Computed values

AuPdV [Pmmm], 1/1 superlattice / vdW-DF-cx / mean density of states in a window of roughly ±0.4 eV centred on EF: 0.834 states/eV per atom
Co9MnV2 [P4/mmm], point defect Fe_Co (site 1 of 4), with 11.1% iron / rMGGAC (remark: doubtful) / mean density of states in a window of roughly ±0.4 eV centred on EF: 0.806 states/eV per atom / spin polarization near EF: -63.74 % / total spin magnetic moment of the cell: 14.04 Bohr magnetons / maximum atom-resolved spin moment: 3.501 Bohr magnetons